Calculated properties

GaLaO4Sr (I4mm), nitrogen incorporated on the oxygen sublattice (N_O), Wyckoff 4b, (x, y, z) = (0, 0.5, 0.15); r2SCAN with HSE06 band edges (remark: further charges may be stable); (3+/2+) CTL above the VBM: 1.23 eV; (3+/2+) CTL below the CBM: 3.55 eV; (2+/0) CTL above the VBM: 1.55 eV; (2+/0) CTL below the CBM: 3.23 eV; acceptor ionization energy (0/1-): 2.04 eV; (0/1-) CTL below the CBM: 2.74 eV